DFT results

## BaB6 (Pm-3m), holes
r2SCAN+SOC results
remark: The undoped crystal's own electrons and holes change the coefficient by 10 μV/K or more up to 10¹⁹ per cm³ at 300 K, up to 10²⁰ at 600 K and up to 10²⁰ at 900 K, and the second set's often at heavier doping and lower temperature too. Those values, of which some even have their sign reversed, hang on the gap, and on giving electrons and holes the same relaxation time. r2SCAN usually makes a gap too narrow. HSE06 gives these bands a gap of 0.40 eV
thermopower at 900 K for a doping level of 1e+18 cm⁻³: -10 μV/K
thermopower at 900 K for a doping level of 1e+19 cm⁻³: 1 μV/K
thermopower at 900 K for a doping level of 1e+20 cm⁻³: 92 μV/K
thermopower at 900 K for a doping level of 1e+21 cm⁻³: 122 μV/K

## Sc₄Lu (I4/mmm, tetragonal)
r2SCAN results
enthalpy of formation: 0.06 eV/atom

## PtKS₂O₉ (P1̄, triclinic)
r2SCAN results
Pt local moment: -0.10 μB

## SnZnCu₂Te₂Se₂ (C2, monoclinic)
r2SCAN+rVV10 results
mass density: 5.91 g cm⁻³
decomposition energy ΔE_d (compound minus competing phases): 36 meV per atom
cohesive energy E_c: 3.30 eV/atom

## Bi₂Ba₃P₄ (C2/c, monoclinic)
PET-OMAD-S+D3(BJ) (machine-learned potential) results
enthalpy of formation: -0.61 eV/atom

## InPd₂Hf₂Sb (I4̄2d, tetragonal), (001)-oriented surface, top layer Hf₂InSb, then 2 Pd, from the bulk band edges
r2SCAN results
surface ionization potential: 4.29 eV

## CrIn₂Te₄ (P3̄m1, trigonal)
r2SCAN+rVV10 results
average second-order on-site IFC of In atoms: 109 N/m
average second-order on-site IFC of Cr atoms: 79 N/m
average second-order on-site IFC of Te atoms: 88 N/m

## HfSiO4 (P63mc), on the lattice of TiSiO4
HSE06+BSE results
binding energy E_b of the lowest-energy direct exciton: 1.194 eV
real part of the complex refractive index at 589 nm with excitonic effects: 1.571